Calculated properties

Task: estimate the r2SCAN+rVV10 result for a BIrPt(011) slab (space group No. 62).
Answer: E_surf 2.12 J/m^2

Task: estimate the r2SCAN+D4 result for the (0001) surface of PtTe (space group P-3m1).
Answer: E_surf 0.23 J/m^2

Q: What does DFT-r2SCAN give for the (01-15) surface of Ca3(PO4)2 (space group R-3m)?
A: The E_surf is 0.85 J/m^2.

Q: What does DFT-r2SCAN give for a strontium metasilicate(100) slab (space group No. 2) (O termination above O and Sr)?
A: The E_surf is 0.78 J/m^2.

Q: What does DFT-r2SCAN give for a BiLa₆O₁₂(213̄4) slab (space group No. 148) (2 O termination above LaO)?
A: The E_surf is 0.87 J/m^2.

Task: estimate the DFT-r2SCAN result for an Al₅Rh₄Ru(001) slab (space group No. 123) (a half layer of Al termination above Rh, Al and Rh).
Answer: E_surf 2.65 J/m^2

Q: What does r2SCAN+rVV10+SOC give for a F₇SrTa(010) slab (space group No. 11) (slab thickness = 7.2 Å)?
A: The E_surf is 0.41 J/m^2.

Task: estimate the GAM result for the (100) surface of SrPdAuSi2 (space group I-4m2) (8.7 Å film) (remark: doubtful: it includes the strain energy of another functional's geometry).
Answer: E_surf 0.80 J/m^2

Q: What does DFT-r2SCAN give for a CdGa₁₆Se₁₆Sr₇Te₁₆(101̄) slab (space group No. 3)?
A: The E_surf is 0.22 J/m^2.

Q: What does DFT-PBEsol give for an AgGeYb(101̄0) slab (space group No. 189)?
A: The E_surf is 1.27 J/m^2.

Q: What does DFT-r2SCAN give for a BaPt(101̄1) slab (space group No. 194) (a half layer of Pt termination above Ba)?
A: The E_surf is 0.74 J/m^2.

Task: estimate the DFT (LDA) result for a Ba₃Ge₂Mg(010) slab (space group No. 72) (slab thickness = 7.7 Å) (remark: doubtful: it includes the strain energy of another functional's geometry).
Answer: E_surf 0.48 J/m^2

Task: estimate the DFT-PBEsol result for an Ag₃Ni₃Sn₂(112̄0) slab (space group No. 166) (slab thickness = 4.3 Å).
Answer: E_surf 1.08 J/m^2

Q: What does r2SCAN+rVV10 give for a Ge₇HfSc₂Te₁₂(111̄) slab (space group No. 12)?
A: The E_surf is 0.44 J/m^2.

Q: What does DFT-r2SCAN give for a Mg₇Zr(103) slab (space group No. 139) (a half layer of Mg termination above Mg and Mg)?
A: The E_surf is 1.08 J/m^2.

Q: What does DFT-r2SCAN give for a Th3P4-type trihafnium tetranitride(100) slab (a half layer of Hf termination above 2 N)?
A: The E_surf is 2.26 J/m^2.

Task: estimate the DFT-r2SCAN result for an Ag₄O₄STe(110) slab (space group No. 198).
Answer: E_surf 0.47 J/m^2

Task: estimate the mBEEF result for the (100) surface of LaSnSe (space group I4/mmm) (8.4 Å film) (remark: doubtful: it includes the strain energy of another functional's geometry).
Answer: E_surf 0.73 J/m^2

Task: estimate the DFT-r2SCAN result for a Ni₂Sc₃Si₃(010) slab (space group No. 63) (spin polarisation off).
Answer: E_surf 1.31 J/m^2

Task: estimate the DFT-r2SCAN result for a BHf₂Ni₂Rh₄(110) slab (space group No. 139).
Answer: E_surf 2.56 J/m^2

Q: What does DFT-r2SCAN give for an Al₂BaPt(001) slab (space group No. 63) (slab thickness = 3.7 Å)?
A: The E_surf is 1.07 J/m^2.

Q: What does r2SCAN+rVV10 give for the (501) surface of B5AsP4 (space group C2221)?
A: The E_surf is 2.19 J/m^2.

Task: estimate the DFT-r2SCAN result for a Mo₅Ta₂(0001) slab (space group No. 166).
Answer: E_surf 3.09 J/m^2

Q: What does DFT-r2SCAN give for a TeTi₃(110) slab (space group No. 82) (Ti termination above Ti and Ti)?
A: The E_surf is 1.09 J/m^2.

Q: What does DFT-r2SCAN give for an OTiZr₃(110) slab (space group No. 221) (a half layer of Zr termination above ZrTiO)?
A: The E_surf is 2.04 J/m^2.

Q: What does r2SCAN+rVV10 give for the (3-1-21) surface of Al3IrTe6 (space group P-31c)?
A: The E_surf is 0.37 J/m^2.

Task: estimate the DFT-PBEsol result for an Al₈Ir₇Os(110) slab (space group No. 221).
Answer: E_surf 2.37 J/m^2

Task: estimate the DFT-r2SCAN result for a BaCuSb(101̄0) slab (space group No. 194).
Answer: E_surf 0.61 J/m^2

Q: What does DFT-r2SCAN give for a Rh2O3(II)-type aluminum(III) oxide(211) slab?
A: The E_surf is 1.84 J/m^2.
As measured, Al2O3 (phase not stated) has a mean surface energy of 0.905 J/m² (polycrystal).

Q: What does DFT-r2SCAN give for a B₂CsO₁₂Rb₂Ta₃(010) slab (space group No. 38)?
A: The E_surf is 1.11 J/m^2.

Task: estimate the DFT-r2SCAN result for the (10-11) surface of LaAl3C3 (space group P63/mmc).
Answer: E_surf 1.50 J/m^2

Task: estimate the DFT-r2SCAN result for a FeGeMn(100) slab (space group No. 59) (FeGeMn termination above FeGeMn).
Answer: E_surf 1.49 J/m^2